Calculated properties

Hf2Pt6C (space group Fm-3m) by PBEsol => unit-cell volume (Z = 4) 547.6 Å³